{"formula": "WMo2S3Se3", "sg": "Cm", "xc": "rVV10", "remark": "doubtful", "mean electron effective mass [m_e]": 0.70}
{"formula": "KAsZr2O6", "sg": "Amm2", "case": "pressure: 6 GPa", "xc": "r2SCAN meta-GGA", "mean electron effective mass [m_e]": 1.01}
{"formula": "CaNiAs2O7", "sg": "P21/c", "xc": "r2SCAN+U", "mean electron effective mass [m_e]": 0.62}
{"formula": "Cd3MgSe4", "sg": "R3m", "xc": "r2SCAN meta-GGA", "mean electron effective mass [m_e]": 0.13}
{"formula": "GaTiSnCl6", "sg": "C2", "xc": "r2SCAN+U+rVV10", "mean electron effective mass [m_e]": 12.00}
{"formula": "Rb3BrClF", "sg": "P2_1/m", "xc": "r2SCAN+rVV10", "mean electron effective mass [m_e]": 0.43}
{"formula": "K3GaTe3", "sg": "P2_1/c", "xc": "r2SCAN+rVV10", "mean electron effective mass [m_e]": 0.91}
{"formula": "TlAg2AsCl6", "sg": "R3", "xc": "r2SCAN+rVV10", "mean electron effective mass [m_e]": 1.40}